Compound	Space group	Case	Functional	Result	experimental value
rhombohedral CsF3Pb	R3m	-	r2SCAN+rVV10	calculated least direct gap 3.68 eV	-
tetragonal CHfNZr	P4/mmm	-	PBEsol	bulk modulus 261 GPa	-
tetragonal B2CLuRh2	I4/mmm	-	r2SCAN	density 9.55 g/cm³; energy above competing phases 47 meV/atom; cohesive energy 6.48 eV/atom; states at Fermi level 0.32 per eV per atom	-
LiRh2Al	Fm-3m	-	r2SCAN	volume 13 Å³/atom	-
monoclinic MgNa3NbO5	C2/c	-	r2SCAN	energy of formation -2.5 eV/atom	-
trigonal Al3As4Ga	P3m1	-	MACE-MPA-0 (machine-learned potential)	elastic constant C44 27.70 GPa; Poisson's ratio (Hill average) 0.316; Vickers hardness (empirical estimate) 5.075 GPa; longitudinal speed of sound in a polycrystal 5.617 km/s; transverse speed of sound in a polycrystal 2.911 km/s; elastic Debye temperature 338.4 K	-
rhombohedral GeTe	-	+2.4% biaxial strain in the (0001) plane, other dimensions held	LDA	calculated band gap 0.4 eV	unstrained GeTe (R3m): optical gap 0.5 eV
tetragonal AgAuMn3	I4mm	-	r2SCAN	spin polarisation of the current, negative for the minority spin 0.0 %; lowest plasma frequency of any direction 1.67 eV; highest plasma frequency of any direction 4.93 eV; resistivity times mean free path 17.2 10⁻¹⁶ Ω m²; resistivity times mean free path, along the best axis 12.4 10⁻¹⁶ Ω m²; resistivity times mean free path, along the worst axis 75.6 10⁻¹⁶ Ω m²	-
antifluorite Rb2S	Fm-3m	-	PBEsol	bulk modulus 18 GPa	-
bcc Ba	-	-	r2SCAN	net moment 0.0 μB/atom	-
rhombohedral AlGaIn2O6	R3	-0.75% uniaxial strain along [1-100]	PBEsol	mean electron mass 0.23 m_e	-
tetragonal Cl2CsF	P4/mmm	-	r2SCAN+rVV10	density 3.14 g/cm³; energy above competing phases 12 meV/atom; cohesive energy 2.69 eV/atom	-